Calculated properties

We ran DFT (PBEsol) on Cu₂TaTi (P6̄m2, hexagonal) and found that its softest optical mode frequency at q = 0 (negative if unstable) is 67.17 cm⁻¹.
Measurements on HfN (Fm-3m) at ambient pressure find a density of 14 g/cm³. Measurements on HfN (NaCl type, Fm-3m) at ambient pressure find a = 4.51 Å (powder, 302 K, X-ray diffraction). When delta-hafnium(III) nitride (at 10 gigapascals) is calculated with DFT (PBEsol), the unit cell dimension a is 4.453 angstrom, the D_calc is 14.48 g/cc, the average nearest-neighbor distance is 2.226 angstrom, the shortest N nearest-neighbour distance is 2.226 angstrom, the maximum first-shell N–neighbour separation r_max is 2.226 angstrom and the change in cell volume is -3.226 %.
When HfAl₂CaO₆ (Imm2, orthorhombic) (+2.4% [100] uniaxial strain, lateral dimensions fixed) is calculated with DFT-LDA, the hole effective mass (harmonic mean over directions) is 1.232 m₀.
When zinc-blende aluminum monophosphide is calculated with DFT (PBE), the effective mass of electrons is 0.33 m₀.
We ran GW (G0W0@PBE) on SnSiO4 (Cmmm) and found that its computed band gap Eg is 4.1 eV.
Experiment gives BaI2 (Pnma) a cohesive energy of 3.55 eV per atom (heats of formation). Experiment gives BaI2 (orthorhombic, Pnma) a density of 5.15 g/cm³ (298 K). When barium diiodide (BaI₂) (P4₂/mnm, tetragonal) is calculated with DFT (PBE), the D_calc is 3.76 g/cc and the atomization energy per atom is 3.30 eV per atom.
We ran r2SCAN+rVV10, for one domain at 0 K on Mg₂SrRaS₄ (Cm, monoclinic) and found that its unsigned longitudinal piezoelectric modulus d in the c direction is 9.3 pC/N.
We ran r2SCAN+rVV10 on GaIn₂SbSe₃ (P3m1, trigonal) and found that its effective mass of electrons is 0.11 m₀.
When MoZrP (P6̄2m, hexagonal) is calculated with PBEsol, Reuss's bound at 300 K, the Reuss lower bound on the bulk modulus at room temperature from GGA-PBEsol is 208 GPa.
When α-LiAlO2 (R-3m) is calculated with DFT (PBE), the total magnetic moment per atom is 0.0 μB per atom.
When Cs₂PO₃ (C2/m, monoclinic) is calculated with HSE06 hybrid DFT, the computed direct band gap is 5.29 eV.
When Ga₆Ir₇Mn₂Li₅ (P4̄m2, tetragonal) is calculated with DFT (PBE), the E_f is -0.4 eV per atom.